HSE06 gives the titanium nitride TiN (P63/mmc) (relaxed from the NiAs structure type) (remark: doubtful: it includes the strain energy of another functional's geometry) a total energy with respect to the NaCl-type structure of 218.4 meV atom⁻¹.
PBEsol gives InAl2P3 (Immm) (on the lattice of GaAl2P3) a lowest optical phonon frequency at Γ (imaginary shown as negative) of 95.59 1/cm.